Computed values

Crystal & Space group & Theory & Specific heat at 300 K [J/(g K)] \\
\hline
Ba3CaRu2O9 & P-3m1 & r²SCAN & 0.389 \\
cubic Y$_2$O$_3$ & Ia$\bar{3}$, cubic & r²SCAN & 0.451 \\
tetragonal BaZrN$_2$ & P4/nmm, tetragonal & r²SCAN & 0.324 \\
monoclinic SrAl$_2$O$_4$ & - & r²SCAN & 0.599 \\
LaYO2(O2) & Cm & r²SCAN & 0.425 \\
cubic ordered GaSb$_{0.75}$As$_{0.25}$ & P$\bar{4}$3m, cubic & r2SCAN+rVV10 & 0.264 \\
tetragonal Cu$_2$MgGeSe$_4$ & I$\bar{4}$2m, tetragonal & r²SCAN & 0.352 \\
trirutile Bi$_2$MgO$_6$ & - & r²SCAN & 0.328 \\